Calculated properties

| compound | symmetry | system | functional | remark | result | lab value |
|---|---|---|---|---|---|---|
| AgAuN4Te2 | P-1 | - | DFT-LDA | - | formation energy 0.08 eV per atom | - |
| Ni$_{5}$Si$_{3}$ | C2/c, No. 15 | - | r²SCAN | - | mean Bader basin volume (Ni) 11.0 Å³; mean Bader basin volume (Si) 11.4 Å³ | - |
| CoPtTi2Si4 | Pm | - | r2SCAN+rVV10 | - | calculated band gap 0.00 eV | - |
| LuYH$_{4}$S$_{4}$Cl$_{2}$ | Pm, No. 6 | - | DFT-LDA | - | electron effective mass 0.74 electron masses | - |
| RhCrNb$_{2}$ | P4/mmm, No. 123 | - | r²SCAN | - | interband ε2 (0.5 eV) 54; interband ε2 (0.75 eV) 59; interband ε2 (1 eV) 48; interband ε2 (1.25 eV) 43; interband ε2 (1.5 eV) 41; interband ε2 (2 eV) 35 | - |
| Ca$_{8}$SrAs$_{6}$ | R$\bar{3}$, No. 148 | C incorporated on the As sublattice, Δμ at the growth limit of lowest defect ΔH$_{f}$ | r2SCAN+rVV10 with HSE06 band edges | - | formation energy with Fermi level at valence band top (charge +1) 2.31 eV; formation energy with Fermi level at valence band top (charge 0) 2.52 eV; formation energy with Fermi level at valence band top (charge -1) 3.46 eV | - |
| YPt$_{3}$ (100) [Pm$\bar{3}$m]/LaMg (100) [Pm$\bar{3}$m] junction, fit 2 | - | - | r2SCAN+rVV10 | - | work of separation 4.30 J/m²; shortest distance across 2.87 Å; contact potential 2.81 eV | - |
| Sc3Pd3Ge2Si | P-62m | - | r²SCAN | - | field gradient Vzz (Sc) -0.58 ×10²¹ V/m²; field gradient's asymmetry (Sc) 0.71; quadrupole coupling size (Sc) 3.11 MHz; highest NQR line (Sc) 0.631 MHz; field gradient Vzz (Pd) 2.97 ×10²¹ V/m²; field gradient's asymmetry (Pd) 0.54 | - |
| Ga$_{4}$HgSb$_{4}$Te | R3m, No. 160 | (11$\bar{2}$0)-oriented surface | r²SCAN | - | adsorption energy of whole H2S in r2SCAN -0.63 eV | - |
| Na2CdPbS2Se2 | Fmm2 | - | GGA-PBEsol | - | elastic Debye temperature 128.8 K | - |
| TmZn3 | Pnma | - | r²SCAN | - | states at the Fermi level 0.39 per eV per atom | - |
| Al$_{3}$MnSb$_{3}$Se | Pmm2, No. 25 | - | HSE | - | calculated least direct gap 1.52 eV; density 4.24 g/cm³; energy above competing phases 56 meV/atom | - |
| TlSbP2S6 | P21 | - | r2SCAN+rVV10 | - | bulk modulus 22 GPa | - |
| Ca3AgAu2 | P4/mmm | - | r²SCAN | - | elastic constant (C11) 72.2 GPa; elastic constant (C12) 39.4 GPa; elastic constant (C13) 38.4 GPa; elastic constant (C33) 70.7 GPa; elastic constant (C44) 21.2 GPa; elastic constant (C66) 21.9 GPa | - |
| Ba$_{5}$Se$_{4}$Te | I4/m, No. 87 | - | GGA-PBEsol | - | hole mass (harmonic mean over directions) 0.448 m_e; shear modulus (Hill average) 21.53 GPa; Young's modulus (Hill average) 54.35 GPa; elastic constant C11 80.78 GPa; elastic constant C12 21.54 GPa | - |
| Y$_{6}$Sb$_{2}$As$_{3}$Te | C2/m, No. 12 | - | r2SCAN+rVV10 | - | electrons per atom (filled shells, Y 4d) 2.0; electrons per atom (filled shells, Sb 5s) 1.5; band centre from the Fermi level (filled shells, Sb 5s) -9.46 eV; electrons per atom (filled shells, Sb 5p) 3.9; band centre from the Fermi level (filled shells, Sb 5p) -2.51 eV; electrons per atom (filled shells, As 4s) 1.5 | - |
| primitive-mixed CuAu SnZnCu$_{2}$S$_{4}$ | - | ε$_{biax}$ = -3.6% in the (001) plane, all other strains zero | r²SCAN | - | lowest optical phonon at the zone centre (negative if imaginary) 60.39 cm⁻¹ | - |
| ZnGaInO$_{4}$ | R3m, No. 160 | under 16 GPa | DSH | - | calculated band gap 4.65 eV | ZnGaInO4 (phase not stated) at ambient pressure: band gap 3.4 eV |
| BaAu2Bi2 | P4/nmm | - | r2SCAN+rVV10 | - | electrons per atom (filled shells, Bi 6p) 3.8; band centre from the Fermi level (filled shells, Bi 6p) -3.10 eV | - |
| VTiO$_{3}$ | P2$_{1}$/m, No. 11 | (110)-oriented surface, d$_{slab}$ = 9.8 Å | GGA-PBEsol | - | density of states within about 0.2 eV of the Fermi level 0.437 states/eV per atom; spin polarisation near the Fermi level 40.36 %; largest spin moment on one atom 1.660 μB | - |
| P$_{2}$S$_{3}$ | Pmn2$_{1}$, No. 31 | 2D sheet, number of layers: 1 | HSE06+D3 | - | cleavage energy 0.14 J/m² | - |
| B$_{2}$S$_{3}$ | I2$_{1}$3, No. 199 | - | r²SCAN | - | density 1.74 g/cm³; energy above competing phases 85 meV/atom; cohesive energy 4.66 eV/atom | B2S3 (monoclinic, P21/c): density 1.95 g/cm³ (directly measured density); B2S3 (phase not stated): cohesive energy 4.4 eV per atom (heats of formation) |
| Mo2AuSe4 | Fd-3m | - | GGA-PBEsol | not the ground state | volume 21.6 Å³ per atom | - |
| AlInSe$_{3}$ | R3c, No. 161 | - | r²SCAN | - | elastic Debye temperature 276.0 K | - |
| Hf2WO4(PO4)2 | Pbcn | - | r2SCAN shifted to the HSE06 gap | - | refractive index at long wavelengths 1.72; electronic permittivity 2.97; refractive index at 589 nm 1.75; birefringence at long wavelengths 0.008; birefringence at 589 nm 0.010; Abbe number 42 | - |
| Al$_{4}$RhY$_{2}$Ge$_{2}$ | I4/mmm, No. 139 | - | r²SCAN | - | quadrupole coupling size (Al) 14.2 MHz; highest NQR line (Al) 3.79 MHz; field gradient Vzz (Ge) -0.04 ×10²¹ V/m² | - |
| 2H-MoS2 | P63/mmc | Be on Mo's site | r2SCAN+rVV10 with HSE06 band edges | further charges may be stable | transition level above valence band (0/-1) 0.43 eV; transition level below conduction band (0/-1) 1.04 eV; transition level above valence band (-1/-2) 1.14 eV; transition level below conduction band (-1/-2) 0.33 eV | - |
| CuY$_{8}$ | P$\bar{6}$2m, No. 189 | - | r²SCAN | - | elastic constant (C11) 78.6 GPa; elastic constant (C12) 28.3 GPa; elastic constant (C13) 23.9 GPa; elastic constant (C33) 86.3 GPa; elastic constant (C44) 31.1 GPa | - |
| PbGe$_{8}$C | R3m, No. 160 | - | DFT-LDA | - | calculated band gap 0.00 eV | - |
| InPt$_{9}$V$_{2}$ | P4/mmm, No. 123 | - | r²SCAN | - | electrons per atom (filled shells, V 3d) 3.7; band centre from the Fermi level (filled shells, V 3d) -2.40 eV; electrons per atom (filled shells, Pt 5d) 8.9; band centre from the Fermi level (filled shells, Pt 5d) -3.71 eV; electrons per atom (filled shells, In 5s) 1.2; band centre from the Fermi level (filled shells, In 5s) -6.56 eV | - |
| amorphous Ge29S71 | - | - | r2SCAN+rVV10 | a learned potential made the glass | density 2.51 g/cm³ | - |
| AlGa$_{14}$Ag | P4/mmm, No. 123 | - | r²SCAN | - | resistivity times mean free path along worst axis 8.25 ×10⁻¹⁶ Ω m² | - |